Calculated properties

According to GGA-PBEsol, fcc Cu (-2% uniaxial strain parallel to [001]) has a basal-plane ρλ of 6.468 10⁻¹⁶ Ω m², a ρλ along the c-axis of 6.552 10⁻¹⁶ Ω m², an energy difference ΔE with respect to the unstrained lattice of 0.713 meV/atom and a uniaxial stress (+ tensile, − compressive) of -1.217 GPa.
At the r²SCAN level, AgGaPd [P6̄m2, No. 187] shows a basal-plane ρλ of 8.565 10⁻¹⁶ Ω m² and a ρλ along the c-axis of 11.37 10⁻¹⁶ Ω m².